| Formula | Space group | Case | Method | Result |
|---|---|---|---|---|
| MoFe2 | Fd-3m | - | r2SCAN with spin–orbit coupling | spin part of the magnetisation 1.57 T |
| Rb3PdH5 | P4/mbm | point defect Cd(Rb), Wyckoff site 4h, x = 0.18, y = 0.68, z = 0.5, in equilibrium with the competing phases the compound would decompose into | r2SCAN with HSE06 band edges | defect formation enthalpy with the Fermi energy at midgap 1.64 eV |
| SnPtS2TeSe | C2/m | [010] axis strained uniaxially by -1.2% | HSE06+D3(BJ) | calculated Eg^dir 1.412 eV |
| CaMnTi2O6 | P42mc | at 300 K | r2SCAN+U | κ_lat (a axis) 3.9 W/m-K; κL along b 3.9 W/m-K; κph ∥ c 3.3 W/m-K |